First-principles data

Ca4PNbS8 (space group No. 12) | PET-MAD-S 1.6 (machine-learned potential) | conventional cell volume 632.5 Å³ | number of formula units Z 2